## InRbTe₂(110) surface (space group I4/mcm, tetragonal)
r²SCAN results
surface formation energy: 0.19 J/m2

## Ag₂RhLa₈ (space group C2/m, monoclinic)
r²SCAN results
remark: metallic, and in good metals electrons carry most of the heat
ratio of bulk to shear moduli (K/G): 3.23
compressional wave velocity: 2.70 km/s
sound velocity v_T (shear mode): 1.27 km/s
Debye velocity: 1.42 km/s
Debye temp.: 134 K
glass limit of κ_lat: 0.29 W/m-K

## CoIrCuSi (space group F-43m)
r²SCAN results
antiferromagnetic-to-paramagnetic transition temperature: 270 K
mean-field transition temperature T_MF: 366 K
total magnon bandwidth W_mag: 209 meV
maximum magnon velocity: 110 km/s

## HfO₂/Pt₃Lu interface
r2SCAN with HSE06 band edges results
remark: a learned potential made the glass; doubtful
Schottky barrier height for holes: 3.271 eV

## GaReSi (space group Fdd2, orthorhombic)
r2SCAN+rVV10 results
atomic volume: 13.5 Å3/atom

## SnHgK₂Se₄ (space group I4̄2m, tetragonal), -3% isotropic strain within the (001) plane
HSE06 results
theoretical VBM–CBM gap: 2.37 eV
observed: unstrained SnHgK2Se4 (tetragonal): band gap 2.01 eV

## AgY₂Te (space group R3̄m, rhombohedral), temperature: 300
r²SCAN results
four-phonon scattering rate of heat-carrying phonons normalized to their total rate at 300 K (Boltzmann equation, r2SCAN functional): 7.0 %
κ-weighted median phonon MFP (r2SCAN, BTE, 300 K): 7.7 nm
relative increase in r²SCAN κ_lat at T = 300 K on removing phonon-isotope scattering: 0.35 %

## B (space group Pnnm), (012) surface
r²SCAN results
remark: perhaps lowered by a distortion
surface formation energy: 2.45 J/m2

## ZrS₂(0001) [P3̄m1] on a SrMg₂N₂(0001) [P3̄m1] substrate
r2SCAN+rVV10 results
work of separation W_sep: 0.88 J/m2
shortest interfacial contact distance: 2.60 Å
interface dipole Δ: 2.07 eV

## ULa₂LiS₆ (space group P2₁/c, monoclinic)
r²SCAN results
magnetic moment per atom: 0.00 Bohr magnetons per atom

## celestine (SrSO4) (space group Pnma), Li on Sr's site, in the growth that favours it most
r2SCAN with HSE06 band edges results
remark: further charges may be stable
defect formation energy with E_F halfway between the VBM and CBM: -0.79 eV

## Zn₂Co₃V (space group P4/mmm, tetragonal)
HSE06 results
lowest zone-centre optic mode frequency (negative when imaginary): 134.3 cm-1

## La4O3N (space group Cmmm)
r²SCAN results
average Bader volume per La atom: 20.7 Å^3
average Bader volume per O atom: 13.6 Å^3
average Bader volume per N atom: 15.5 Å^3

## Cd₂Tm (space group P6/mmm, hexagonal)
r²SCAN results
avg. Bader charge (Tm): 1.43 e
avg. Bader charge (Cd): -0.71 e

## MnBa₂Si₂O₇ (space group P4̄2₁m, tetragonal)
r2SCAN+U results
nearest-neighbour bond length d(Si–O): 1.60 Å
nearest-neighbour bond length d(Mn–O): 2.05 Å
nearest-neighbour bond length d(Ba–O): 2.69 Å

## TeSe₂ (space group P1, triclinic)
r2SCAN+rVV10 results
in-plane effective electron mass m*_e,∥: 0.40 mₑ
electron density-of-states effective mass: 0.89 mₑ
conduction band effective density of states N_c at 300 K: 2.1e+19 cm^-3
energy of the next conduction band above the lowest one: 0.56 eV
effective mass of holes: 0.84 mₑ
in-plane effective mass of holes: 0.72 mₑ

## GaZnHf₄N₂ (space group P6̄m2, hexagonal), neutral Hf vacancy (site 2 of 2), 32-atom supercell, elemental reference states
HSE06 results
remark: doubtful: it includes the strain energy of another functional's geometry
energy of formation: 3.48 eV

## ordered In₀.₅Ga₀.₅Se (space group P3m1, trigonal), sheared by +4.5% between the [112̄0] and [0001] axes
r2SCAN+D3(BJ) results
remark: without LO-TO splitting
highest Γ-point phonon frequency: 271 cm-1

## C20H30N4O10 (space group P-1)
r2SCAN+rVV10 shifted to the HSE06 gap results
absorption threshold for vertical transitions at α = 1 μm⁻¹: 4.56 eV
theoretical offset of the absorption onset above the band gap: 0.03 eV
absorption threshold for vertical transitions at α = 10 μm⁻¹: 4.58 eV
coefficient of direct absorption for 589 nm light: 0.00 per μm
photovoltaic efficiency limit of a 0.5 μm film from direct optical transitions: 0.0 %

## CsRbK2Cd4As4 (space group C2/m)
r²SCAN results
minimum distance from Rb to its nearest neighbors: 3.807 Å
distance from Rb to its farthest first-shell neighbor: 3.875 Å

## Ag₂GeS₃ (space group Cmc2₁, orthorhombic)
a model fitted to full electron-phonon transport (PBEsol, on bands fitted to HSE06's, with spin-orbit coupling) results
p-type PF_max (averaged over directions, model fitted to full electron-phonon matrix elements): 7.9 μW/(cm K²)
optimal orientation-averaged n-type S²σ from a model fitted to full e-ph matrix elements: 5.9 μW/(cm K²)

## HfBiBa₂O₆ (space group I4/m, tetragonal)
r²SCAN results
zz component of the Ba electric-field-gradient tensor in its principal axis system: -6.29 ×10²¹ V/m²
Ba-site field-gradient asymmetry parameter: 0.00
modulus of the barium nuclear quadrupole coupling e²Qq/h: 35.9 MHz
maximum barium nuclear quadrupole resonance (NQR) frequency: 17.9 MHz
zz component of the Bi electric-field-gradient tensor in its principal axis system: 0.97 ×10²¹ V/m²
Bi-site field-gradient asymmetry parameter: 0.00

## Ce₃PN₅ (space group I4/mcm, tetragonal)
r²SCAN results
avg. Bader charge (Ce): 1.98 e
avg. Bader charge (P): 3.48 e
avg. Bader charge (N): -1.88 e

## CaInBi2 (space group P4/mmm)
r2SCAN+rVV10 results
avg. Bader charge (Ca): 1.36 e
avg. Bader charge (In): -0.08 e
avg. Bader charge (Bi): -0.64 e